{"formula": "CdPbS2", "sg": "P-4m2", "case": "on the lattice of CdHgS2", "xc": "GLLB-SC", "effective mass of electrons [m0]": 0.48}
{"formula": "Ga3Al3AsP5", "sg": "Cm", "xc": "AM05", "remark": "doubtful", "effective mass of electrons [m0]": 0.35}
{"formula": "TlIn3I2Br2", "sg": "Pmm2", "xc": "r²SCAN+rVV10", "effective mass of electrons [m0]": 0.25}
{"formula": "zinc-blende InP", "sg": "F-43m", "case": "at 2 GPa", "measured": "InP (zincblende, F-43m) at ambient pressure: electron mass 0.08 m_e (298 K)", "xc": "DFT (PBEsol)", "effective mass of electrons [m0]": 0.06}
{"formula": "sodium indate (NaInO2)", "sg": "R-3m", "case": "-0.75% uniaxial strain along [0001]", "xc": "DFT (PBEsol)", "effective mass of electrons [m0]": 0.27}
{"formula": "ordered Sn0.5Ge0.5O2", "sg": "Cmmm", "xc": "MS2", "effective mass of electrons [m0]": 0.19}
{"formula": "ordered Si0.5Ge0.5", "sg": "R-3m", "case": "+1.5% biaxial strain in the (0001) plane, other dimensions held", "xc": "DFT (PBEsol)", "remark": "doubtful: the gap is so narrow that the bands may be inverted", "effective mass of electrons [m0]": 0.04}
{"formula": "zincblende aluminum arsenide", "case": "-3.6% uniaxial strain along [110]", "measured": "unstrained AlAs (zinc blende, F-43m): electron mass 0.71 m_e (density-of-states)", "xc": "PBEsol+D3", "effective mass of electrons [m0]": 0.31}
{"formula": "3C-SiC", "sg": "F-43m", "case": "+1% biaxial strain in the (110) plane", "measured": "unstrained SiC (zincblende, F-43m): electron mass 0.31 m_e", "xc": "revPBE+D3", "remark": "doubtful", "effective mass of electrons [m0]": 0.30}
{"formula": "berndtite (tin(IV) sulfide)", "sg": "P-3m1", "case": "-1.5% biaxial strain in the (0001) plane", "xc": "DFT-LDA", "effective mass of electrons [m0]": 0.33}
{"formula": "Cs2NaYBr6", "sg": "Fm-3m", "case": "on the lattice of Cs2NaYCl6", "xc": "DFT (PBEsol)", "effective mass of electrons [m0]": 0.81}
{"formula": "ordered In0.5Al0.5Sb", "sg": "R3m", "xc": "DFT (PBEsol)", "effective mass of electrons [m0]": 0.03}
{"formula": "ScAlGaN3", "sg": "P3m1", "xc": "DFT (PBEsol)", "effective mass of electrons [m0]": 0.46}
{"formula": "calcium thioaluminate (CaAl2S4)", "sg": "I-4", "xc": "r2SCAN meta-GGA", "effective mass of electrons [m0]": 0.93}
{"formula": "rocksalt barium selenide", "sg": "Fm-3m", "case": "at 6 GPa", "xc": "DFT (PBEsol)", "effective mass of electrons [m0]": 0.35}
{"formula": "ordered Rb0.5Li0.5TaO3", "sg": "Amm2", "case": "-2% biaxial strain in the (001) plane", "xc": "revPBE", "effective mass of electrons [m0]": 0.54}
{"formula": "Mg2CdAs2", "sg": "P3m1", "xc": "r2SCAN meta-GGA", "effective mass of electrons [m0]": 0.21}
{"formula": "antifluorite lithia", "case": "-1% biaxial strain in the (001) plane", "xc": "mBJ", "remark": "doubtful", "effective mass of electrons [m0]": 0.59}
{"formula": "Ba2Cl3F", "sg": "Pn-3m", "xc": "DFT (PBEsol)", "effective mass of electrons [m0]": 0.47}
{"formula": "Ga2AlAs3", "sg": "I-4m2", "xc": "DFT (PBEsol)", "effective mass of electrons [m0]": 0.05}
{"formula": "GeSi3", "sg": "P3m1", "case": "-1.5% uniaxial strain along [0001]", "xc": "r2SCAN meta-GGA", "effective mass of electrons [m0]": 0.28}
{"formula": "ordered Ga0.5Al0.5P", "sg": "P3m1", "xc": "mBJ", "effective mass of electrons [m0]": 0.33}
{"formula": "NaPCO", "sg": "R3m", "xc": "DFT (PBEsol)", "effective mass of electrons [m0]": 1.48}
{"formula": "Ge2HBr·2H2O", "sg": "Cm", "xc": "r²SCAN+rVV10", "effective mass of electrons [m0]": 0.08}
{"formula": "TiSiC2", "sg": "P3m1", "xc": "DFT (PBEsol)", "remark": "doubtful", "effective mass of electrons [m0]": 0.26}
{"formula": "YGaN2", "sg": "P-4m2", "case": "+1.5% biaxial strain in the (110) plane, other dimensions held", "xc": "LAK", "effective mass of electrons [m0]": 0.24}
{"formula": "calcite (calcium carbonate)", "case": "at 5 GPa", "xc": "DFT (PBEsol)", "effective mass of electrons [m0]": 1.93}
{"formula": "Ca2PI", "sg": "R-3m", "case": "-2.4% biaxial strain in the (11-20) plane", "xc": "PBEsol+D3(BJ)", "remark": "doubtful", "effective mass of electrons [m0]": 0.41}
{"formula": "ScGaAl2N4", "sg": "I-4", "xc": "DFT (PBEsol)", "remark": "doubtful", "effective mass of electrons [m0]": 0.55}
{"formula": "antimony(III) chloride (SbCl3)", "sg": "Pnma", "xc": "r²SCAN+D3", "effective mass of electrons [m0]": 1.27}
{"formula": "ordered Mg0.5Cd0.5Se", "sg": "P3m1", "case": "on the lattice of MgZnSe2", "xc": "LDA+SOC", "effective mass of electrons [m0]": 0.13}
{"formula": "monoclinic sodium hydroxide", "xc": "DFT (PBE)", "effective mass of electrons [m0]": 0.49}